NaCrHfTe4 [Cm], spins alternating (001) planes by DFT (r2SCAN) -> average volume per atom 31.4 Å³ per atom
tetragonal BaAg4Au8 [I4/mmm] by DFT (r2SCAN) -> absorptive part ε_2 of the interband dielectric function averaged from 800 to 2500 nm 49
monoclinic Ga2Si2O7 [P21/c], O self-interstitial by r²SCAN with HSE06 band edges (remark: further charges may be stable) -> 0–0 transition energy for hole capture starting from charge state -2 3.01 eV, classical NMP hole-capture barrier (initial charge state -2) 0.33 eV
monoclinic K4Be3O5 [C2/c], p-type carriers by r²SCAN+SOC (remark: The holes are so heavy that they may hop rather than move in bands, which the calculation assumes) -> largest ratio of power factor to scattering time at 300 K 5.6 ×10¹⁰ W/(m K² s), largest ratio of power factor to scattering time at 600 K 7.0 ×10¹⁰ W/(m K² s), largest ratio of power factor to scattering time at 900 K 8.1 ×10¹⁰ W/(m K² s)
Ho3CuGeS7 [P63] by DFT (r2SCAN) -> electron polaron coupling constant α 1.28, electron polaron binding energy E_p 41 meV, electron polaron effective mass 0.83 m₀, Fröhlich α (holes) 1.59, hole polaron binding energy 51 meV, effective mass of the hole polaron 1.3 m₀
hexagonal YbRh3B2 [P6/mmm] by DFT (r2SCAN) -> average volume per atom 13.0 Å³ per atom
orthorhombic Rb2Te3 [Immm] by r²SCAN+rVV10 shifted to the HSE06 gap -> refractive index n_a at 589 nm 7.71, refractive index along the b axis at 589 nm 4.90, index of refraction along c at a wavelength of 589 nm 2.11
orthorhombic AgZr2F11 [Ibam] by r²SCAN shifted to the HSE06 gap -> photon energy at which the direct absorption coefficient reaches 1 μm⁻¹ 2.87 eV, calculated offset of the absorption onset above the band gap 0.06 eV, photon energy at which the direct absorption coefficient reaches 10 μm⁻¹ 4.00 eV, optical absorption coefficient for vertical transitions at a wavelength of 589 nm 0.00 per μm, ideal solar cell efficiency η (thickness L = 0.5 μm, direct absorption) 5.2 %
monoclinic Cs6AuH3F2 [C2/m] by r²SCAN+rVV10 shifted to the HSE06 gap -> n at 589 nm along the indicatrix axis 43° from the crystallographic c axis 1.88, refractive index at 589 nm in a direction 30° from the a axis 1.88, refractive index along the b axis at 589 nm 1.91
hexagonal ScMn6Sn6 [P6/mmm] by DFT (r2SCAN) -> 5p-projected electron count per Sn site in the occupied bands 3.0, Sn 5p-band center vs. E_F (occupied states) -3.30 eV
tetragonal La2Ir4PdGe3 [P-4m2] by DFT (r2SCAN) -> 4d-projected electron count per Pd site in the occupied bands 9.2, Pd 4d-band center vs. E_F (occupied states) -3.19 eV, 4s-projected electron count per Ge site in the occupied bands 1.4, Ge 4s-band center vs. E_F (occupied states) -9.47 eV, 4p-projected electron count per Ge site in the occupied bands 2.8, Ge 4p-band center vs. E_F (occupied states) -4.08 eV
tetragonal YbRu2P2 [I4/mmm] by hybrid DFT (HSE06) -> calculated band gap with SOC 0.00 eV
trigonal BiTe [P-3m1] by r²SCAN+rVV10 (remark: only rough, in a semimetal) -> principal plasma energy ratio ħω_p,mid/ħω_p,max 1
B1 CsI by r²SCAN+SOC -> valence-band Δ_SO 0.99 eV, spin splitting ΔE_VB 0.00 meV, k-linear spin-splitting coefficient of the valence band 0.00 eV Å, conduction-band spin splitting Δ_c 0.00 meV, conduction-band spin-splitting coefficient α 0.00 eV Å
rhombohedral Ni4AlSi3 [R3] by DFT (r2SCAN) -> shear modulus of elasticity 77 GPa, Young's modulus 204 GPa
monoclinic ZrTi5 [C2/c] by DFT (r2SCAN) -> Zr magnetic moment 0.10 Bohr magnetons